DFT results

Task: estimate the PBEsol result for RbNbAsO5Cl in P4/nmm.
Answer: ΔH_f -2.0 eV per atom

Q: What does r²SCAN with spin–orbit coupling give for hexagonal DyCuSn in No. 186 (remark: The undoped crystal's own electrons and holes change the coefficient by 10 μV/K or more up to 10²⁰ per cm³ at 300 K, up to 10²⁰ at 600 K and up to 10²¹ at 900 K, and the second set's often at heavier doping and lower temperature too. Those values, of which some even have their sign reversed, hang on the overlap, and on giving electrons and holes the same relaxation time. r2SCAN can close a real gap. In the DFT code and without spin-orbit coupling, HSE06 gives these bands no gap)?
A: The undoped Seebeck coefficient at room temperature in the density-of-states scattering model is 10 μV K⁻¹, the undoped Seebeck coefficient at 600 K in the density-of-states scattering model is 24 μV K⁻¹ and the undoped Seebeck coefficient at 900 K in the density-of-states scattering model is 27 μV K⁻¹.

Task: estimate the r²SCAN with spin–orbit coupling result for Zr2Co21B6 in Fm-3m.
Answer: orbital magnetic moment of zirconium with spins along the a axis -0.008 μ_B

Task: estimate the revTPSS result for trigonal Sr3Ta2HfO9 in No. 164.
Answer: ΔH_f -3.0 eV per atom